crystal & space group & functional & remark & magnetic moment [μB per formula unit] \\
\hline
V$_4$O$_9$ & Pnma, no. 62 & TM & - & 2.00 \\
Sc$_3$InN$_4$ & P$\bar{3}$m1, no. 164 & r²SCAN & - & 0.00 \\
Cs16Ag7Nd8CuBr48 & Fm-3m & HSEsol & 4f moments left out & 0.00 \\
MnBO$_3$ & C2/c, no. 15 & HSE06 & - & 0.00 \\
CrMnAs$_2$ & Pmn2$_1$, no. 31 & PBEsol & - & 2.99 \\
CaPb$_3$ & Pm$\bar{3}$m, no. 221 & r²SCAN & - & 0.00 \\
ScAlB$_4$ & Immm, no. 71 & r²SCAN & - & 0.00 \\
Rh$_6$Sn$_5$Bi & P$\bar{6}$, no. 174 & r²SCAN & - & 0.00 \\
WB4 & P63/mmc & r²SCAN & - & 0.00 \\
Pu$_2$O$_2$Te & P$\bar{3}$m1, no. 164 & LDA & another spin order may be lower & 9.98 \\
NaMnO$_2$ & Pmmn, no. 59 & r2SCAN+U & - & 0.00 \\
HfTi$_3$As$_2$ & I4mm, no. 107 & r²SCAN & - & 0.00 \\